Computed values

With DFT (r2SCAN), we obtain for Sr2Bi2O5 (P21/c) a heat capacity Cv at 50 K of 57.6 J/(mol K), a heat capacity Cv at 100 K of 113.4 J/(mol K), a heat capacity Cv at 200 K of 170.1 J/(mol K), a heat capacity Cv at 298 K of 194.4 J/(mol K), a heat capacity Cv at 600 K of 216.0 J/(mol K) and a heat capacity Cv at 1000 K of 221.4 J/(mol K). In experiments on Sr2Bi2O5 (phase not stated), the heat capacity is 201.9 J/(mol K) (298.15 K).

With PBEsol+DMFT, we obtain for ZnNiP (P4/nmm) a coefficient of the T-linear term in the electronic heat capacity of 3.000 mJ/(mol K²).

Calculations on ScHf2Sn (Cmcm, #63) (element: Sc) with PBEsol, harmonic yield an upper bound over lower bound of the lowest phononic bandgap from DFT-PBEsol (taken as 1 without a gap) of 1, a phonon zero-point energy (ZPE) with the PBEsol functional of 24.2 meV/atom, a vibrational entropy at 298 K (PBEsol) of 154.4 J/(mol K), a PBEsol scandium phonon band center of 168 cm-1, an average force constant of the Sc atoms from DFT-PBEsol of 78 N/m and a DFT-PBEsol per-axis ⟨u²⟩^(1/2) of Sc at T = 0 K of 0.0492 Å.

Calculations on Ce2AuSi3 (P-6m2) with DFT (r2SCAN) yield an E above hull of 54 meV/atom, a cohesive energy per atom of 5.01 eV per atom, a DOS(EF) of 1.01 per eV per atom, an unrenormalised electronic heat capacity coefficient of 14.22 mJ/(mol K²), a D_calc of 7.27 g/cm^3 and a SOC-corrected formation energy of -0.805 eV per atom.

With DFT (r2SCAN), we obtain for CaIr2GaGe (P4/nmm) an E above hull of 0.0 meV/atom, a cohesive energy per atom of 5.34 eV per atom, a DOS(EF) of 0.35 per eV per atom, an unrenormalised electronic heat capacity coefficient of 4.10 mJ/(mol K²), a D_calc of 10.51 g/cm^3 and a SOC-corrected formation energy of -0.709 eV per atom.

Calculations on YMgPt2Ga4 (Amm2, #38) with DFT (r2SCAN) yield an E above hull of 15 meV/atom, a cohesive energy per atom of 4.38 eV per atom, a DOS(EF) of 0.32 per eV per atom, an unrenormalised electronic heat capacity coefficient of 6.00 mJ/(mol K²), a D_calc of 9.16 g/cm^3 and a SOC-corrected formation energy of -0.802 eV per atom.

Calculations on LaZn3Ge (Cmcm, #63) with DFT (r2SCAN) yield an E above hull of 0.0 meV/atom, a cohesive energy per atom of 2.98 eV per atom, a DOS(EF) of 0.30 per eV per atom, an unrenormalised electronic heat capacity coefficient of 3.55 mJ/(mol K²) and a D_calc of 7.05 g/cm^3.

With DFT-PBEsol, we obtain for PbSnSSe (Pmm2, #25) a lowest optical-branch frequency at the BZ center (negative for an imaginary mode) of 34.21 cm-1, an orientation-averaged linear thermal expansion coefficient αL(300 K) of 13.32 ppm/°C, a thermodynamic Grüneisen parameter γth at 300 K of 1.229, a CP(T = 300 K) of 98.80 J/(mol K) and an entropy S at T = 298.15 K of 185.36 J/(mol K).

Calculations on Nd3YAl4O12 (R-3c) (temperature: 1000) with self-consistent phonons (a learned potential corrected by r²SCAN, on DFT's structure as the potential relaxed it when warm) yield a SCPH vibrational entropy S_vib at 1000 K (r2SCAN-corrected potential) of 874 J/(mol K), a dynamical stabilization temperature (SCPH, r2SCAN-corrected potential) of 0.0 K and a degree of anharmonicity σ at 1000 K from SCPH with a machine-learned potential corrected to r2SCAN, neglecting zero-point vibrations of 0.34.

With DFT (r2SCAN), we obtain for Sr2CoScPO3 (P4/nmm, #129) an E above hull of 0.0 meV/atom, a cohesive energy per atom of 5.64 eV per atom, a DOS(EF) of 0.11 per eV per atom, an unrenormalised electronic heat capacity coefficient of 2.08 mJ/(mol K²) and a D_calc of 4.83 g/cm^3.

Calculations on Ti2ZrAl5 (I4/mmm, #139) with PBEsol+DMFT yield a coefficient of the T-linear term in the electronic heat capacity of 13.064 mJ/(mol K²).

With PBEsol+DMFT, we obtain for WRhPt (Imm2, #44) a coefficient of the T-linear term in the electronic heat capacity of 4.095 mJ/(mol K²).